First-principles data

iron platinum (FePt) [Pmma]
functional: r2SCAN
volume of the conventional unit cell: 55.46 Å³
number of formula units Z: 2

SnCaSr [F4̄3m]
functional: HSE06
unit cell volume: 474.5 Å³
number of formula units Z: 4
volume per atom: 39.54 Å³

PtSr₂ [R3̄m]
functional: PBEsol
unit cell volume (hexagonal axes, Z = 3): 331.2 Å³

MnSr₃Si₂O₈ [C2/c]
functional: PBE+U
cell volume (Z = 4): 766.1 Å³
volume per atom: 13.68 Å³

Al₂GaP₃ [I4̄m2]
functional: MS-B86bl
unit cell volume (Z = 2): 249.4 Å³
volume per atom: 20.78 Å³

HgTlSbTe₃ [Cmc2₁]
functional: r2SCAN+rVV10
volume of the conventional unit cell (Z = 4): 769.9 Å³

CdK₂SiO₄ [I4̄]
functional: r2SCAN
unit cell volume: 252.0 Å³
number of formula units Z: 2
volume per atom: 15.75 Å³

CaSrPI [Pmm2]
functional: PBE+D3(BJ)
unit cell volume: 165.8 Å³
number of atoms in the cell: 4

gallium phosphate (GaPO₄) [I4̄]
functional: PBE
volume of the conventional unit cell: 186.4 Å³
number of atoms in the cell: 12

InAl2PAs2 [Imm2]
functional: PET-OMat-S (machine-learned potential)
cell volume (12 atoms): 292.8 Å³

HfO2 [P42/nmc]
functional: r2SCAN
unit-cell volume: 66.54 Å³
number of formula units Z: 2
volume per atom: 11.09 Å³

Al₂Pd₄TiSc [P4/mmm]
functional: PBEsol
volume of the unit cell (8 atoms): 121.6 Å³